Calculated properties

BeZnO₂ (I4̄2d) / HSEsol / enthalpy of formation -2.23 eV per atom
fcc Al(100)/chalcopyrite CaGeN₂(001) / r2SCAN+rVV10 / d_min (film–substrate) 1.91 Å / potential step due to the interface dipole 1.16 eV
SnTe₃ (P4/nmm) / PBEsol / cell length a 4.400 Å / c-axis lattice parameter 12.79 Å / crystallographic density Dx 6.726 g/cm^3 / ⟨dNN⟩ 3.077 Å
Ga₂Te₃ (Cc) / r2SCAN and r2SCAN+rVV10 / maximum Pockels coefficient r_max 14.1 pm/V / largest product of the cubed refractive index and the Pockels coefficient 480 pm/V / largest electro-optic n³r normalised to the permittivity along the field 32.0 pm/V